MgCdS2 in I-42d, bands: hse06, direction: fastest, kelvin: 300, field: 100, length: 50, alpha: 0.28 by ensemble Monte Carlo (on r²SCAN's valleys corrected by HSE06, with an input set by hand) (remark: with an input chosen by hand) -> electron v_d,max 1.81 10⁷ cm/s, E-field to attain 90% of max. electron velocity 81 kV/cm, electron peak-velocity field 100 kV/cm, drop in electron drift velocity from its peak to its value at twice the peak field 36 %, electron drift velocity under an applied field of 100 kV/cm 1.82 10⁷ cm/s, average electron energy at 100 kV/cm 0.462 eV